{"formula": "tetragonal Ti2Ir intermetallic", "sg": "#139", "case": "(100) surface plane, 6.1 Å film", "xc": "DFT-LDA", "remark": "doubtful: it includes the strain energy of another functional's geometry", "surface energy σ [J m⁻²]": 3.23}
{"formula": "rhombohedral Na2LiTlCl6 (sodium lithium thallium chloride)", "sg": "#146", "xc": "r2SCAN+rVV10", "hull distance [meV atom⁻¹]": 9, "cohesion energy [eV atom⁻¹]": 3.06, "ρ_calc [g cm⁻³]": 3.16, "DFT+SOC formation energy [eV atom⁻¹]": -1.642}
{"formula": "h-FeO3Y", "sg": "#194", "measured": "FeO3Y (perovskite, Pnma): density 5.667 g/cm³ (from unit-cell volume)", "xc": "r2SCAN meta-GGA", "ρ_calc [g cm⁻³]": 5.11, "energy relative to the most stable decomposition products [meV atom⁻¹]": 38, "cohesion energy [eV atom⁻¹]": 6.24}
{"formula": "monoclinic CoO6PoZn2", "sg": "#15", "xc": "r2SCAN+U", "ΔE_f [eV atom⁻¹]": -1.29}
{"formula": "monoclinic B2HgO6Sr2", "sg": "#12", "xc": "r2SCAN meta-GGA", "mean atomic volume [Å³ per atom]": 12.8}
{"formula": "SnGe3S4", "sg": "Pm", "xc": "r2SCAN+rVV10", "stiffness coefficient c46 [GPa]": 2.1}
{"formula": "tetragonal Ge5SbY8", "sg": "#82", "xc": "r2SCAN meta-GGA", "NN Y–Ge separation [angstrom]": 2.87, "NN Y–Sb separation [angstrom]": 3.04}
{"formula": "orthorhombic AlHSe2", "sg": "#28", "xc": "r2SCAN+rVV10", "electron effective mass for density of states calculations [m0]": 2.0, "effective conduction band density of states (300 K) [per cm³]": 7.2e+19, "splitting between the lowest and second-lowest conduction bands [eV]": 0.00, "hole effective mass m_h* [m0]": 1.0, "m*_DOS,h [m0]": 2.0, "effective density of states at the valence band edge at room temperature [per cm³]": 6.9e+19}
{"formula": "tetragonal Ru2Ge3 (ruthenium germanide)", "sg": "#116", "case": "(001) surface plane, terminated by 2 Ge over Ru", "xc": "r2SCAN meta-GGA", "E_vac − E_F [eV]": 4.64}
{"formula": "hexagonal N2SeZr2", "sg": "#194", "xc": "r2SCAN's bands fitted to HSE06's (with spin-orbit coupling)", "electronic band gap used (HSE06 hybrid functional, spin-orbit effects included) [eV]": 1.11}
{"formula": "tetragonal As2Fe2Lu2N6Nb2SSr3", "sg": "#139", "xc": "r2SCAN meta-GGA", "highest magnetic moment on any atom [μB]": 2.82, "saturation magnetic polarisation J_s [T]": 0.00, "magnitude of the spin polarization at the Fermi level [%]": 0.00, "min(E_non-FM) − E_FM [meV per magnetic atom]": -339}
{"formula": "cubic NiGaCr4S8 (nickel gallium chromium sulfide)", "sg": "#216", "case": "(110) surface plane, terminated by S (out of CrS2) over CrS (out of CrS2), NiGaCr2S4 and CrS2, from the bulk band edges", "xc": "r2SCAN meta-GGA", "surface EA [eV]": 5.00}
{"formula": "tetragonal PtNi4 intermetallic", "sg": "#139", "case": "spins alternating (110) planes", "xc": "v2-sregTM", "net spin moment [μ_B/atom]": 0.00}
{"formula": "In7AlP8", "sg": "F-43m", "xc": "r2SCAN+rVV10", "net spin moment [μ_B/atom]": 0.00}
{"formula": "rock-salt TiN", "sg": "Fm-3m", "case": "at 600 K", "xc": "r2SCAN meta-GGA", "upper cut-off frequency enclosing 50% of the integrated spectral thermal conductivity κ(ω) [cm⁻¹]": 165, "upper cut-off frequency enclosing 90% of the integrated spectral thermal conductivity κ(ω) [cm⁻¹]": 215}
{"formula": "monoclinic Bi4V2O11 (bismuth vanadium oxide)", "sg": "#8", "case": "CB electrons", "xc": "HSE06 + SOC", "Seebeck coefficient (1e+18 cm⁻³ doping, 600 K) [uV/K]": -667, "Seebeck coefficient (1e+19 cm⁻³ doping, 600 K) [uV/K]": -469, "Seebeck coefficient (1e+20 cm⁻³ doping, 600 K) [uV/K]": -275, "Seebeck coefficient (1e+21 cm⁻³ doping, 600 K) [uV/K]": -105}
{"formula": "orthorhombic CaGa2S2Se2", "sg": "#66", "case": "CB electrons", "xc": "HSE06 + SOC", "peak thermoelectric power factor per relaxation time at room temperature [×10¹⁰ W/(m K² s)]": 9.5, "peak thermoelectric power factor per relaxation time at 600 K [×10¹⁰ W/(m K² s)]": 24, "peak thermoelectric power factor per relaxation time at 900 K [×10¹⁰ W/(m K² s)]": 35}
{"formula": "hexagonal ThRu3B2 (thorium ruthenium boride)", "sg": "#191", "xc": "r2SCAN meta-GGA", "ε″ (interband, 3 eV)": 18, "ε″ (interband, 5 eV)": 10}
{"formula": "K2TiO3", "sg": "Cmcm", "case": "(112) surface", "xc": "r2SCAN meta-GGA", "surface energy σ [J m⁻²]": 0.61}
{"formula": "orthorhombic BaCINO", "sg": "#62", "case": "p-type transport", "xc": "HSE06 + SOC", "Seebeck coefficient (1e+18 cm⁻³ doping, 300 K) [uV/K]": 622, "Seebeck coefficient (1e+19 cm⁻³ doping, 300 K) [uV/K]": 424, "Seebeck coefficient (1e+20 cm⁻³ doping, 300 K) [uV/K]": 233, "Seebeck coefficient (1e+21 cm⁻³ doping, 300 K) [uV/K]": 62}
{"formula": "monoclinic InP3Rb6S14", "sg": "#15", "case": "F at the S position (FS), site 8f at 0.07 0.05 0.35", "xc": "r2SCAN+rVV10 with HSE06 band edges", "zero-phonon line for hole capture in charge state -1 [eV]": 1.78, "reorganization energy for hole capture by the q = -1 defect [eV]": 1.15, "emission peak energy for radiative hole capture in charge state -1 [eV]": 0.63, "FWHM at room temperature of the luminescence from hole capture by a centre of charge -1 [eV]": 0.59}
{"formula": "orthorhombic Sc2S3 (scandium sulfide)", "sg": "#70", "case": "Mn at the Sc position (MnSc), site 16g at 0.12 0.12 0.04", "xc": "r2SCAN with HSE06 band edges", "FWHM at room temperature of the luminescence from hole capture by a centre of charge -1 [eV]": 0.40}
{"formula": "CaYPd5As2", "sg": "P4/mmm", "xc": "r2SCAN meta-GGA", "principal component of the electric field gradient at the calcium site [×10²¹ V/m²]": 0.74, "η of the EFG at Ca": 0.00, "modulus of the calcium nuclear quadrupole coupling e²Qq/h [MHz]": 0.726, "max. NQR freq. (Ca) [MHz]": 0.156, "principal component of the electric field gradient at the yttrium site [×10²¹ V/m²]": -4.43, "η of the EFG at Y": 0.00}
{"formula": "triclinic WMo2 intermetallic", "sg": "#2", "case": "-3% biaxial strain in the (010) plane", "xc": "MVS", "density of states N(E) averaged over approximately E_F ± 0.2 eV [states/eV per atom]": 0.521}
{"formula": "hexagonal TiCoGe (titanium cobalt germanide)", "sg": "#189", "xc": "r2SCAN meta-GGA", "unscreened Drude plasma frequency ħω_p [eV]": 1.84, "minimum unscreened plasma energy over polarizations [eV]": 0.69, "lowest plasmon frequency [eV]": 18.84, "solar absorptivity of the opaque material [%]": 46, "VLT (10 nm film) [%]": 14, "energy width ΔE of the hyperbolic window [eV]": 0.06}
{"formula": "hexagonal BaFe2O4 (barium iron oxide)", "sg": "#182", "xc": "HSE06 hybrid DFT", "computed direct band gap [eV]": 4.81}
{"formula": "tetragonal BaAl2S4 (barium aluminum sulfide)", "sg": "#125", "case": "(100) surface plane, 7.7 Å film", "measured": "bulk BaAl2S4 (cubic, Pa-3): band gap 4.1 eV", "xc": "r2SCAN meta-GGA", "computed direct band gap [eV]": 3.961}
{"formula": "triclinic Ni2Co3O8 (nickel cobalt oxide)", "sg": "#2", "xc": "r2SCAN+U", "vibrational Helmholtz energy A_vib at 50 K [meV atom⁻¹]": 80, "vibrational Helmholtz energy A_vib at 100 K [meV atom⁻¹]": 79, "vibrational Helmholtz energy A_vib at 200 K [meV atom⁻¹]": 74, "vibrational Helmholtz energy A_vib at 298 K [meV atom⁻¹]": 63, "vibrational Helmholtz energy A_vib at 600 K [meV atom⁻¹]": -4, "vibrational Helmholtz energy A_vib at 1000 K [meV atom⁻¹]": -148}
{"formula": "Sc2RhPtAl4", "sg": "Amm2", "xc": "r2SCAN meta-GGA", "density of electronic states at ε_F [per eV per atom]": 0.54}
{"formula": "trigonal Ba6O18PtRu3Y2", "sg": "#156", "xc": "r2SCAN shifted to the HSE06 gap", "long-wavelength refractive index": 2.38, "ε_inf": 5.65, "optical constant n at 589 nm": 2.56, "long-wavelength Δn": 0.285, "Δn at 589 nm": 0.789, "threshold energy for direct absorption of 1 per micrometer [eV]": 1.49}
{"formula": "cubic Cs2HgCoCl6 (cesium mercury cobalt chloride)", "sg": "#225", "xc": "r2SCAN+U+rVV10", "hull distance [meV atom⁻¹]": 19, "ρ_calc [g cm⁻³]": 4.57, "DFT+SOC formation energy [eV atom⁻¹]": -1.502}
{"formula": "monoclinic C8H6Se2", "sg": "#14", "case": "on the lattice of C8H6S2", "xc": "DD-r2SCANH", "computed energy band gap [eV]": 4.16}